Calculated properties

Task: estimate the r²SCAN+rVV10 result for Bi2Ge3Te6 (space group R-3m, No. 166).
Answer: total magnetic moment 0.00 μB/formula unit

Q: What does r²SCAN give for Sc5Ir3 (space group P63/mcm)?
A: The net moment per formula unit is 0.00 μB.

Q: What does r²SCAN give for TlTi4S8 (space group R-3m, No. 166)?
A: The total spin moment is 0.00 μB/formula unit.

Task: estimate the GGA-PBEsol result for RhPtNi2Cu4 (space group Fmm2, No. 42) (remark: another spin order may be lower).
Answer: total magnetic moment per formula unit 1.4 μB

Q: What does r²SCAN give for Ni2V4O9 (space group P-3c1, No. 165)?
A: The magnetic moment is 2.00 μB/formula unit.

Task: estimate the r²SCAN result for Sr3Ni8B8 (space group P-1, No. 2).
Answer: magnetic moment 0.00 μB per formula unit

Task: estimate the r²SCAN+rVV10 result for Rb3Tl2Cl5 (space group P4/mmm, No. 123).
Answer: magnetic moment per formula unit 0.00 μB

Q: What does HSE give for Li6LuN3 (space group R-3m, No. 166)?
A: The total spin moment per formula unit is 0.00 μB.

Task: estimate the DFT-LDA result for Nb2CSb (space group P6_3/mmc, No. 194).
Answer: magnetic moment 0.00 μB/formula unit

Q: What does PBE+U give for triclinic CuWO4 (remark: in its own antiferromagnetic order)?
A: The total spin moment is 0.00 μB/formula unit.

Q: What does GGA-PBE give for Sr2ZrRuO6 (space group P4/mmm)?
A: The total magnetic moment per formula unit is 0.00 μB.

Task: estimate the r²SCAN result for Sc2Pt2Ga (space group Immm, No. 71).
Answer: total magnetic moment per formula unit 0.00 μB

Task: estimate the r²SCAN result for Tm4Rh7Ge6 (space group Im-3m, No. 229) (remark: 4f moments left out).
Answer: total spin moment per formula unit 0.00 μB

Q: What does r²SCAN give for MnCo3 (space group Cmmm)?
A: The magnetic moment is 9.10 μB/formula unit.

Q: What does r²SCAN give for L12 ZrPt3 (space group Pm-3m, No. 221)?
A: The total magnetic moment per formula unit is 0.00 μB.

Task: estimate the r²SCAN+rVV10 result for SrFeSn2Ge (space group I4mm, No. 107) (remark: another spin order may be lower).
Answer: net moment per formula unit 1.75 μB

Q: What does r²SCAN give for CsVO3 (space group Pbcm, No. 57)?
A: The total magnetic moment per formula unit is 0.00 μB.

Task: estimate the HSEsol result for Y2ZrO5 (space group Pnma, No. 62).
Answer: total moment μ_tot 0.00 μB per formula unit

Task: estimate the r²SCAN result for LuCu2O4 (space group I4_1/a, No. 88) (remark: other calculations of this phase find no net moment).
Answer: net moment per formula unit 1.00 μB

Q: What does r²SCAN give for NaMn4AgO8 (space group Pc, No. 7) (remark: another spin order may be lower)?
A: The magnetic moment is 14.0 μB per formula unit.

Task: estimate the GGA-PBE result for Co4Rh3Al7 (space group P3m1) (remark: another spin order may be lower).
Answer: magnetic moment 4.28 μB per formula unit

Q: What does DFT-LDA give for CrIr3 (space group Pm-3m, No. 221)?
A: The magnetic moment is 1.02 μB/formula unit.

Q: What does r²SCAN+rVV10 give for Mo4C15O3N4Cl8 (space group Amm2, No. 38)?
A: The net magnetic moment is 0.00 μB per formula unit.

Task: estimate the GGA-PBE result for TiV2Co3Sb3 (space group Imm2).
Answer: total magnetic moment 2.00 μB/formula unit